r2SCAN run on KZnBP2O8 (C2/c) finished: bulk modulus divided by modulus of rigidity = 1.83, longitudinal elastic wave velocity (vl) = 4.91 km s⁻¹, S-wave velocity VS = 2.76 km s⁻¹, mean acoustic wave velocity = 3.07 km s⁻¹, Debye temperature (ΘD) = 388 K, minimum lattice thermal conductivity = 1.0 W/(m·K)
r2SCAN+U run on monoclinic NaLaCoWO6 (P2_1) finished: bulk modulus divided by modulus of rigidity = 2.27, longitudinal elastic wave velocity (vl) = 5.68 km s⁻¹, S-wave velocity VS = 2.99 km s⁻¹, mean acoustic wave velocity = 3.35 km s⁻¹, Debye temperature (ΘD) = 434 K, minimum lattice thermal conductivity = 1.2 W/(m·K)